Calculations on Cr3Nb2Si3 [Amm2, No. 38] with DFT (r2SCAN) yield a cell volume per atom of 13.9 Å3/atom.
Calculations on C8H10CoN4O6S2 [P-1, No. 2] with r2SCAN+rVV10 yield a Nv at room temperature of 1.4e+20 per cm³, an E(VB) − E(VB−1) in the spin channel of the valence-band maximum of 0.16 eV and a magnitude of the VBM offset between spin channels of 0.32 eV.
With DD-RSH-CAM, we obtain for a Zr dopant on an In site in In2Se3 (indium(III) selenide) [Imm2, No. 44] a transition level ε(+1/0) measured from the VBM of 1.44 eV and a transition level ε(+1/0) measured down from the CBM of 0.01 eV.
Calculations on C11H7ClN4O [P-1, No. 2] with hybrid DFT (HSE06) yield a calculated energy gap of 3.30 eV.